Task: estimate the r²SCAN result for CuAu4ZnAl2 [R-3m, no. 166].
Answer: ρλ figure of merit along the worst transport axis 9.87 ×10⁻¹⁶ Ω m²

Task: estimate the r²SCAN result for InGa2As3 [C2/m, no. 12].
Answer: crystal density 5.316 g/cm^3, avg. NN distance r_NN 2.484 Å, unit-cell parameter a 13.84 Å, length of lattice vector b 4.100 Å, length of lattice vector c 11.72 Å and conventional unit cell angle β 115.9 °

Q: What does LDA give for ScNbMoGa [P4mm, no. 99]?
A: The cell volume per atom is 16.6 Å³ per atom.

Task: estimate the r²SCAN result for Sc6O5 [C2/m, no. 12].
Answer: incompressibility 166 GPa

Q: What does r²SCAN with HSE06 band edges give for crystalline OsZn deposited on amorphous hafnium silicate (remark: a learned potential made the glass; doubtful)?
A: The Schottky barrier to the valence band is 3.94 eV.

Q: What does r²SCAN give for ScNi2In [P6_3/mmc, no. 194]?
A: The plasma frequency is 3.89 eV, the root mean square (RMS) electron velocity on the Fermi surface is 3.74 ×10⁵ m/s, the ρ·λ is 12.9 ×10⁻¹⁶ Ω m², the minimum unscreened plasma frequency is 3.38 eV, the ω_p,max is 4.75 eV and the resistivity scaling figure of merit ρλ for the best axis is 9.17 ×10⁻¹⁶ Ω m².

Q: What does HSE06 with spin–orbit coupling give for holes in the valence band of MgCd2Te3 [Cc, no. 9]?
A: The (PF/τ)_max (300 K) is 6.6 ×10¹⁰ W/(m K² s), the (PF/τ)_max (600 K) is 18 ×10¹⁰ W/(m K² s) and the (PF/τ)_max (900 K) is 31 ×10¹⁰ W/(m K² s).

Task: estimate the HSE06 with spin–orbit coupling result for electrons as charge carriers in K2H7P3O9 [P-1, no. 2].
Answer: (PF/τ)_max (300 K) 8.1 ×10¹⁰ W/(m K² s), (PF/τ)_max (600 K) 8.8 ×10¹⁰ W/(m K² s) and (PF/τ)_max (900 K) 9.0 ×10¹⁰ W/(m K² s)

Q: What does r²SCAN+rVV10 give for the (100) facet of Sc4CoPd3Bi4 [P-43m, no. 215]?
A: The surface energy σ is 1.28 J m⁻².

Q: What does r²SCAN give for Sc4Ni2RuIn [R-3m]?
A: The Ni local moment is 0.45 μB, the Ru local moment is 0.17 μB and the In local moment is 0.06 μB.

Q: What does r²SCAN+rVV10 give for the (110) facet of VFeSb [F-43m, no. 216]?
A: The electron work function is 4.58 eV.

Task: estimate the r²SCAN result for Sc2CrMoN5 [P2_1/c, no. 14].
Answer: cell volume per atom 10.6 Å³ per atom

Task: estimate the r²SCAN+rVV10 result for SbSeI [Pnma] (at 300 K).
Answer: lattice thermal conductivity along the a axis 0.49 W m⁻¹ K⁻¹, κ_lat (b axis) 2.8 W m⁻¹ K⁻¹ and κ_L,c 0.61 W m⁻¹ K⁻¹

Task: estimate the r²SCAN result for the (0001) facet of Sc3Rh2 [P-3m1, no. 164] (11.0 Å thin film).
Answer: surface energy σ 1.03 J m⁻²

Task: estimate the r²SCAN result for CaVB4 [P6/mmm, no. 191].
Answer: volume-normalized absorption cross section of a small nanosphere in water (400–700 nm) 16 μm²/μm³ and volume-normalized absorption cross section of a small nanosphere in water (700–1350 nm) 5.2 μm²/μm³

Q: What does r²SCAN with spin–orbit coupling give for holes in the valence band of Ba3As2P [P-62m, no. 189] (remark: The undoped crystal's own electrons and holes change the coefficient by 10 μV/K or more up to 10¹⁸ per cm³ at 600 K and up to 10²⁰ at 900 K, and the second set's often at heavier doping and lower temperature too. Those values, of which some even have their sign reversed, hang on the gap, and on giving electrons and holes the same relaxation time. r2SCAN usually makes a gap too narrow. HSE06 gives these bands a gap of 0.91 eV)?
A: The largest ratio of power factor to scattering time at 300 K with a thermopower of at least 100 μV/K in magnitude is 6.1 ×10¹⁰ W/(m K² s).

Task: estimate the GGA-PBEsol result for LiInTe2 [Pnnm] (remark: doubtful: the gap is so narrow that the bands may be inverted).
Answer: electron band mass 0.45 m₀

Q: What does r²SCAN+U give for TiNbO4 [Cmmm, no. 65]?
A: The Nb quadrupolar coupling constant C_Q (absolute value) is 12.5 MHz and the highest-frequency Nb NQR line is 2.00 MHz.

Task: estimate the r²SCAN result for NbCoRuAl [F-43m, no. 216].
Answer: unscreened plasma energy of the conduction electrons 2.86 eV, energy of the lowest-lying plasmon 19.22 eV, α_s (opaque sample) 49 %, visible light transmittance of a 10 nm film 19 % and average interband contribution to Im(ε) in the 800–2500 nm range 21

Task: estimate the r²SCAN+U result for Ca2HfVO6 [C2/m, no. 12].
Answer: T_ord (mean field) 25 K and Θ_CW -23 K

Q: What does r²SCAN give for LaNbGe [P4/nmm, no. 129]?
A: The volume-normalized absorption cross section of a small nanosphere in water (400–700 nm) is 12 μm²/μm³ and the volume-normalized absorption cross section of a small nanosphere in water (700–1350 nm) is 4.6 μm²/μm³.

Q: What does r²SCAN+rVV10 give for YPtAuZn [F-43m]?
A: The crystal density is 12.33 g/cm^3, the formation energy with respect to competing phases is 155 meV atom⁻¹, the atomization energy per atom is 4.73 eV/atom and the electronic DOS g(E_F) is 0.43 per eV per atom.

Task: estimate the r²SCAN result for Mg5Zn3In3 [P1, no. 1].
Answer: ρλ figure of merit along the worst transport axis 14.1 ×10⁻¹⁶ Ω m²

Task: estimate the r²SCAN+U result for the (11-1) facet of Cr(SO4)F [C2/c, no. 15] (O termination above S, O and 2 O).
Answer: occupied surface-state energy relative to the VBM 0.85 eV, empty surface state depth below E_C 0.34 eV and tensile surface stress τ averaged over in-plane directions 0.7 N/m

Task: estimate the r²SCAN+rVV10 result for a Pt3Sn(111)/B-terminated rhombohedral MoB2-type molybdenum diboride (0001) stack.
Answer: work of separation 2.58 J m⁻², work of adhesion (capped at twice the metal surface energy) 2.58 J m⁻² and equilibrium interfacial distance d_0 2.16 Å

Task: estimate the r²SCAN result for a neutral copper-site vacancy (V_Cu) in copper iron sulfide [I-42d, no. 122].
Answer: total magnetic moment change ΔM upon vacancy formation 0.00 μB

Q: What does r²SCAN give for CuBSeS [I2_12_12_1, no. 24] (at a temperature of 600 K)?
A: The phonon frequency at 50% of cumulative κ_lat (grain size 100 nm) is 57 cm⁻¹ and the phonon frequency at 90% of cumulative κ_lat (grain size 100 nm) is 170 cm⁻¹.

Q: What does r²SCAN+D3(BJ)-ATM give for Be3CdZn2Te6 [P3m1, no. 156]?
A: The electron band mass is 0.33 m₀.

Q: What does r²SCAN give for Li4Pa3HfSe8 [R-3m, no. 166]?
A: The cell volume per atom is 22.6 Å³ per atom.

Q: What does GGA-PBEsol give for Hg3Te2Cl2 [I213] (remark: without LO-TO splitting)?
A: The highest-frequency Γ mode without LO–TO splitting is 182 cm⁻¹.

Task: estimate the r²SCAN+U result for CaFe2Si4O12 [C2] (at 600 K).
Answer: lattice thermal conductivity along the a axis 2.8 W m⁻¹ K⁻¹, κ_lat (b axis) 2.7 W m⁻¹ K⁻¹ and κ_L,c 3.9 W m⁻¹ K⁻¹

Q: What does r²SCAN give for ordered Mg0.75Zn0.25O [Cmmm, no. 65]?
A: The incompressibility is 173 GPa.